Calculated properties

Calculations on Ca3Ir4Sn13 (Pm-3n) with r²SCAN yield a cell volume V of 930.8 Å³, a number of formula units Z of 2 and a volume per atom of 23.27 Å³.

With PBEsol, we obtain for CoCu (P-6m2) a cell volume V (2 atoms) of 21.94 Å³ and a volume per atom of 10.97 Å³.

Calculations on A15 Nb3Al with LDA yield a unit cell volume of 133.1 Å³ and a number of atoms in the cell of 8.

With MS2, we obtain for UB4 (P4/mbm) a unit cell volume of 191.8 Å³ and a number of formula units Z of 4.